DFT results

Compound & Symmetry & Case & Method & Remark & Result \\
\hline
rhombohedral Co₄MnTe₆ & R3̄ & biaxially strained by -3% in the (0001) plane & HSE06 hybrid DFT & not the ground state & density of states N(E) averaged over approximately EF ± 0.4 eV 0.286 states/eV per atom; spin polarization around the Fermi energy 59.25 %; highest spin moment of any atom 4.287 Bohr magnetons \\
orthorhombic Y₂CaSe₄ & Cmcm & - & r2SCAN+rVV10 shifted to the HSE06 gap & - & RI (long-wavelength limit) 2.52; high-frequency dielectric constant 6.33; real part of the complex refractive index at 589 nm 2.73; static electronic birefringence 0.047; birefringence value (Δn) at λ = 589 nm 0.088; threshold energy for direct absorption of 1 per micrometer 2.47 eV \\
triclinic Co₃NiLa₄O₁₂ & P1̄ & - & r2SCAN+U & - & F_vib(50 K) 59 meV per atom; F_vib(100 K) 57 meV per atom; F_vib(200 K) 47 meV per atom; F_vib(298 K) 29 meV per atom; F_vib(600 K) -63 meV per atom; F_vib(1000 K) -242 meV per atom \\
tetragonal GaNi₅B & P4/mmm & - & r2SCAN meta-GGA & - & width of the hyperbolic frequency range 0.00 eV; average interband ε₂ between 800 and 2500 nm 43 \\
Ni3In & P63/mmc & (10-10) surface, ending in In over Ni & r2SCAN meta-GGA & - & perpendicular relaxation of the outermost indium atoms away from the slab's central plane 0.06 Å \\
monoclinic In₂CuAg₃ & Pm & +2.25% [001]/[010] shear strain & r2SCAN meta-GGA & - & density of states N(E) averaged over approximately EF ± 0.2 eV 0.257 states/eV per atom; strain energy 1.073 meV per atom; shearing stress 0.762 GPa \\
EuNi12B6 & R-3m & - & r2SCAN meta-GGA & metallic, and in good metals electrons carry most of the heat & Pugh's ductility index (B/G) 1.84; longitudinal speed of sound 6.46 km/s; shear wave velocity 3.63 km/s; average sound velocity 4.04 km/s; TD 557 K; minimum lattice contribution to the thermal conductivity 1.6 W/mK \\
Zr2AsP & P63/mmc & - & r2SCAN meta-GGA & - & abs(CQ) for As 6.48 MHz; maximum arsenic nuclear quadrupole resonance (NQR) frequency 3.24 MHz; Vzz at the P nucleus 0.75 ×10²¹ V/m²; EFG asymmetry (P) 0.00 \\
monoclinic FeLiF₃ & P2₁/m & - & r2SCAN+U & - & energy separation to the next valence band of the same spin 1.56 eV \\
orthorhombic Bi₂PtNaCs & Cmcm & - & r2SCAN+rVV10 & - & conduction-band density-of-states effective mass 1.0 m_0; effective density of states at the conduction band edge at room temperature 2.6e+19 cm^-3; energy separation to the next conduction band 0.10 eV; effective mass of a hole (m*h) 0.99 m_0; valence-band density-of-states effective mass 2.3 m_0; effective density of states for holes at room temperature 8.6e+19 cm^-3 \\
MnFe2NiN & P4/mmm & - & r2SCAN meta-GGA & - & μ_0M_s 2.04 T; spin polarization P at the Fermi energy -64 % \\
O₄₅.₄₅Si₃₆.₃₆N₁₈.₁₈ glass & - & fluorine at an interstitial site (Fᵢ) & HSE06 hybrid DFT & this method failed its lab check in oxides; a learned potential made the glass; HSE06 spreads holes too much in silica; the carrier often lies away from the defect & standard deviation of the (0/-1) charge transition level above the VBM across sites 0.51 eV \\